orthorhombic Cd3STe2 (space group Imm2, orthorhombic), ε_biax = -2% in the (001) plane | DFT (PBEsol) | calculated band gap 0.46 eV
orthorhombic Sr3AlSb3 (space group Cmce, orthorhombic) | HSE06 hybrid DFT | calculated band gap 1.03 eV; vs observed: band gap 0.7 eV
orthorhombic IrSe2 (space group Pnma, orthorhombic) | HSE06 hybrid DFT | calculated band gap 0.68 eV; vs observed: optical gap 1.0 eV (orthorhombic, polycrystal, p-type, approximate value)
monoclinic CoInTeO5 (space group P21, monoclinic) | r2SCAN+U+rVV10 | calculated band gap 2.53 eV
hexagonal H4CoNBr3 (space group P63, hexagonal) | HSE06 hybrid DFT | calculated band gap 2.75 eV
monoclinic C10H8N2 (space group P21/c, monoclinic) | HSE06+D3 | calculated band gap 4.23 eV
MgTe (space group Fm-3m), at 2 GPa | r2SCAN meta-GGA | calculated band gap 0.98 eV; vs observed: MgTe (phase not stated) at ambient pressure: band gap 3.6 eV
CoSnF4 (space group C2) | HSE06 hybrid DFT | calculated band gap 4.19 eV
orthorhombic BiGaO3 (space group Pmc21, orthorhombic) | HSE06 hybrid DFT | calculated band gap 3.66 eV
tetragonal ZnSnBi2 (space group P4/mmm, tetragonal) | HSE06 hybrid DFT | calculated band gap 0.00 eV
ScNiC2 (space group P4/nmm) | WC | calculated band gap 0.00 eV
calcite LuBO3 | HSE06 hybrid DFT | calculated band gap 6.91 eV
C11H13BrO (space group P21) | r2SCAN+rVV10 | calculated band gap 4.04 eV
tetragonal YSc3Zn4 (space group P4/mmm, tetragonal) | r2SCAN meta-GGA | calculated band gap 0.00 eV
rhombohedral Ca3NiTiO6 (space group R-3c, rhombohedral) | HSE06 hybrid DFT | calculated band gap 4.57 eV
triclinic C28H24N6 (space group P-1, triclinic) | HSE06 hybrid DFT | calculated band gap 3.88 eV
cubic InB3N4 (space group P-43m, cubic), under an applied pressure of 6 GPa | DFT (PBEsol) | calculated band gap 3.42 eV
trigonal AgZn2 (space group P-3m1, trigonal), with the lattice vectors of PtZn2 | DFT (PBEsol) | calculated band gap 0.00 eV
rhombohedral La2FeCoO6 (space group R-3, rhombohedral) | HSE06 hybrid DFT | calculated band gap 2.96 eV
CaZn3O4 (space group Cm) | HSE06@PBE | calculated band gap 3.03 eV
tetragonal Sc2MoMn (space group P4mm, tetragonal), (110) slab, 8.5 Å thick film | r2SCAN+rVV10 | calculated band gap 0.00 eV
3R-Lu2CCl2, uniaxial strain ∥ [1-100]: -1% | TASK | calculated band gap 1.61 eV
orthorhombic Mg3AlSb2P (space group C2221, orthorhombic) | HSE06 hybrid DFT | calculated band gap 1.19 eV
trigonal Ca6N3Br2F (space group P-3m1, trigonal) | HSE06 hybrid DFT | calculated band gap 3.30 eV
trigonal WTaAl10 (space group P312, trigonal) | HSE06 hybrid DFT | calculated band gap 0.00 eV
orthorhombic Cd2SeTe (space group Pmn21, orthorhombic) | HSE06@PBE | calculated band gap 1.10 eV
cubic CdPtSn (space group F-43m, cubic), with the lattice vectors of MgPtSn | SCAN+rVV10 | calculated band gap 0.00 eV
tetragonal HgSiSb2 (space group I-42d, tetragonal) | HSE06+D3 | calculated band gap 0.44 eV
orthorhombic GeSi6C (space group Amm2, orthorhombic), uniaxial strain ∥ [001]: -0.75% | HSE06 hybrid DFT | calculated band gap 0.00 eV
monoclinic Mg2CdHgZn2Te6 (space group P2, monoclinic) | r2SCAN meta-GGA | calculated band gap 0.83 eV
hexagonal HfTaB4 (space group P6/mmm, hexagonal), with the lattice vectors of HfZrB4 | revTPSS | calculated band gap 0.00 eV
trigonal AgAsTeO6 (space group P-31c, trigonal) | HSE06 hybrid DFT | calculated band gap 2.11 eV